Simulation summary

potassium technetium oxide KTc4O8 (C2/m) by DFT-r2SCAN -> shear modulus of elasticity 54 GPa, Young modulus 143 GPa
ScTiH3 (P4/nmm) by DFT-r2SCAN -> heat of formation -0.6 eV/atom
thallium strontium chromium chloride TlSrCrCl6 (P-31c) by DFT-HSE06 -> largest absolute integrated magnetization in any Cr atomic sphere 2.78 Bohr magnetons
scandium titanium tantalum carbide ScTiTa2C4 (P2/m) by DFT-r2SCAN -> electric field gradient V_zz at Sc 0.35 ×10²¹ V/m², η of the EFG at Sc 0.66, magnitude of C_Q(Sc) 1.87 MHz, frequency of the uppermost Sc NQR line 0.382 MHz, electric field gradient V_zz at Ti 0.89 ×10²¹ V/m², η of the EFG at Ti 0.97
bismuth cobalt sulfide BiCoS2 (R-3m) by DFT-r2SCAN -> hyperbolic spectral bandwidth Δ(ħω) 0.75 eV, mean interband ε″ (800–2500 nm) 10
CaRh6SiSb3 (P-6m2) by DFT-r2SCAN (remark: metallic, and in good metals electrons carry most of the heat) -> Pugh ratio (K/G) 2.36, speed of longitudinal sound waves 5.35 km/s, speed of sound (transverse waves) 2.78 km/s, mean acoustic wave velocity 3.11 km/s, Debye characteristic temperature 360 K, minimum lattice contribution to the thermal conductivity 0.92 W/(m K)
dysprosium molybdenum oxide Dy5Mo2O12 (C2) by r2SCAN+U -> m_e* at 4° from a 1.9 m_0, effective mass of electrons along the crystallographic b axis 3.0 m_0, electron effective mass at 4° from the normal to the ab plane 9.3 m_0
Sn3SeS3 (P21/m) by r2SCAN with spin–orbit coupling (remark: The undoped crystal's own electrons and holes change the coefficient by 10 μV/K or more up to 10¹⁹ per cm³ at 300 K, up to 10²⁰ at 600 K and up to 10²⁰ at 900 K, and the second set's often at heavier doping and lower temperature too. Those values, of which some even have their sign reversed, hang on the overlap, and on giving electrons and holes the same relaxation time. r2SCAN can close a real gap. HSE06 gives these bands a gap of 0.20 eV) -> intrinsic Seebeck coefficient at 300 K 37 μV/K, intrinsic Seebeck coefficient at 600 K 9 μV/K, intrinsic Seebeck coefficient at 900 K -11 μV/K
strontium gallium germanide Sr2GaGe (Amm2) by DFT-r2SCAN (remark: metallic, and in good metals electrons carry most of the heat) -> Pugh ratio (K/G) 1.28, speed of longitudinal sound waves 4.21 km/s, speed of sound (transverse waves) 2.60 km/s, mean acoustic wave velocity 2.87 km/s, Debye characteristic temperature 275 K, minimum lattice contribution to the thermal conductivity 0.54 W/(m K)
BaGa (P-1) by DFT-r2SCAN -> shear modulus of elasticity 14.2 GPa, Young modulus 35.8 GPa, Poisson's ratio 0.27, density ρ 5.14 g/cm³, bulk modulus B 25.3 GPa, Ranganathan–Ostoja-Starzewski anisotropy index 1.4
La2YBiO4Te2 (Amm2), -1% uniaxial strain along [010] by DFT-r2SCAN -> calculated band gap 1.4 eV
lithium samarium yttrium selenide Li3SmY2Se6 (C2/m) by DFT-r2SCAN -> electron density-of-states effective mass 1.2 m_0, effective conduction band density of states (300 K) 3.2e+19 cm^-3, ΔE to next CB 0.53 eV, m_h* 0.77 m_0, DOS effective mass m*_DOS (holes) 2.0 m_0, effective DOS N_v (T = 300 K) 7e+19 cm^-3